r2SCAN+rVV10 gives Al$_{2}$Te$_{3}$ [Cc, No. 9] a net moment of 0.00 μB/formula unit. PBEsol+SOC predicts that OsO2Cl2 [I4/mmm] has a net moment of 0.06 μB/formula unit. LDA predicts that MgMnGe [P4/nmm, No. 129] (remark: other calculations of this phase find no net moment) has a net moment of 1.72 μB/formula unit. PBEsol gives ZnO$_{2}$ [Pa$\bar{3}$, No. 205] a net moment of 0.00 μB/formula unit. r2SCAN gives Bi$_{2}$O$_{3}$ [P4$_{2}$/n, No. 86] a net moment of 0.00 μB/formula unit. r2SCAN+rVV10+SOC gives RuSF [P3m1, No. 156] (remark: another spin order may be lower) a net moment of 0.85 μB/formula unit. PBE0 gives CsWO$_{3}$F [Cm, No. 8] a net moment of 0.00 μB/formula unit. r2SCAN+U predicts that Y$_{7}$HfW$_{7}$SiO$_{32}$ [P1, No. 1] (remark: the magnetic order is undecided) has a net moment of 7.00 μB/formula unit.